{"compound": "trigonal AuCuAl2", "space_group": "#164", "method": "PET-OMAD-S (machine-learned potential)", "cell volume (4 atoms) [Å³]": 66.03}
{"compound": "monoclinic Sn2S3 (ditin trisulfide)", "space_group": "#12", "method": "r2SCAN+rVV10", "unit cell volume [Å³]": 480.4, "number of atoms in the cell": 20, "volume per atom [Å³]": 24.02}
{"compound": "tetragonal TaW2", "space_group": "#123", "method": "DFT (r2SCAN)", "volume of the conventional unit cell (6 atoms) [Å³]": 98.88}
{"compound": "cubic ZrCo4Zn", "space_group": "#216", "method": "DFT (r2SCAN)", "cell volume V [Å³]": 311.5, "number of atoms in the cell": 24}
{"compound": "monoclinic Cs2Te5", "space_group": "#12", "method": "hybrid DFT (HSE06)", "unit-cell volume (Z = 2) [Å³]": 614.0, "volume per atom [Å³]": 43.85}
{"compound": "TaPtSi", "space_group": "Cmcm", "method": "PET-OMat-S (machine-learned potential)", "conventional cell volume [Å³]": 185.7, "number of atoms in the cell": 12}
{"compound": "Y2In", "space_group": "P63/mmc", "method": "PET-OMat-S (machine-learned potential)", "cell volume [Å³]": 170.3, "number of formula units Z": 2}
{"compound": "rhombohedral CsKH6SnO6", "space_group": "#146", "method": "DFT-PBE", "unit-cell volume (hexagonal axes) [Å³]": 553.9, "number of atoms in the cell": 45, "volume per atom [Å³]": 12.31}
{"compound": "tetragonal BaAuZnGe2", "space_group": "#107", "method": "DFT (LDA)", "cell volume V [Å³]": 212.0, "number of formula units Z": 2}
{"compound": "monoclinic LaScP2O2N4", "space_group": "#15", "method": "hybrid DFT (HSE06)", "unit cell volume [Å³]": 468.4, "number of formula units Z": 4}
{"compound": "La2Rh3Si5", "space_group": "Ibam", "method": "DFT (r2SCAN)", "volume of the unit cell [Å³]": 700.0, "number of formula units Z": 4}
{"compound": "triclinic Li2MgGeSeS3", "space_group": "#1", "method": "hybrid DFT (HSE06)", "cell volume (8 atoms) [Å³]": 173.7}
{"compound": "trigonal Ag2TeO2", "space_group": "#164", "method": "r2SCAN+rVV10", "conventional cell volume [Å³]": 295.8, "number of atoms in the cell": 15}
{"compound": "ZrTe3", "space_group": "Cmcm", "method": "r2SCAN+rVV10", "cell volume (Z = 4) [Å³]": 479.4, "volume per atom [Å³]": 29.96}
{"compound": "cubic Zn3As2Se6", "space_group": "#217", "method": "DFT (r2SCAN)", "cell volume [Å³]": 1196, "number of formula units Z": 4, "volume per atom [Å³]": 27.18}
{"compound": "monoclinic TiSnO4", "space_group": "#13", "method": "DFT-PBEsol", "cell volume (12 atoms) [Å³]": 132.2}
{"compound": "A15 Mo3Os", "method": "WC", "conventional cell volume (Z = 2) [Å³]": 121.2}
{"compound": "orthorhombic Ba2SrTi3O9", "space_group": "#65", "method": "DFT-PBEsol", "unit cell volume [Å³]": 368.9, "number of formula units Z": 2}
{"compound": "tetragonal NdBiO2Cl2", "space_group": "#99", "method": "r2SCAN+rVV10", "volume of the unit cell (6 atoms) [Å³]": 110.0, "volume per atom [Å³]": 18.34}
{"compound": "rhombohedral CaZrO3 (calcium zirconium trioxide)", "space_group": "#167", "method": "MACE-MPA-0 (machine-learned potential)", "unit cell volume (hexagonal axes, 30 atoms) [Å³]": 408.9}
{"compound": "trigonal Ba3NiTa2O9 (barium nickel tantalate)", "space_group": "#164", "method": "DFT (r2SCAN)", "unit-cell volume (15 atoms) [Å³]": 203.4}
{"compound": "orthorhombic Sr3SiO", "space_group": "#74", "method": "hybrid DFT (HSE06)", "cell volume V (20 atoms) [Å³]": 510.5}
{"compound": "trigonal NaIrS2", "space_group": "#164", "method": "vdW-DF3-opt2", "conventional cell volume (4 atoms) [Å³]": 71.94}
{"compound": "YPaO4", "space_group": "R-3m", "method": "DFT (r2SCAN)", "unit-cell volume (hexagonal axes) [Å³]": 233.8, "number of atoms in the cell": 18}